Calculated properties

Task: estimate the DFT (r2SCAN) result for an YC₂/ZnTe (001) stack.
Answer: interface energy -0.58 J/m²

Q: What does DFT (r2SCAN) give for MgGa2 on 4H-SiC(0001)?
A: The interface energy is 1.33 J/m².

Task: estimate the DFT (r2SCAN) result for TiC on SiGe(001).
Answer: interface energy 1.20 J/m²

Task: estimate the DFT (r2SCAN) result for a Pd/GaP (110) stack.
Answer: interface energy -1.73 J/m²

Task: estimate the DFT (r2SCAN) result for a MoIr/AlN (0001̄) stack.
Answer: interface energy 2.70 J/m²

Q: What does DFT (r2SCAN) give for VRh on AlSb(001)?
A: The interface energy is 0.05 J/m².

Q: What does DFT (r2SCAN) give for a C₄₉-TiSi₂/InAlAs₂ (110) stack?
A: The interface energy is 0.55 J/m².

Q: What does DFT (r2SCAN) give for a LaPd₅/α-Ga₂O₃ (0001) stack?
A: The interface energy is -0.54 J/m².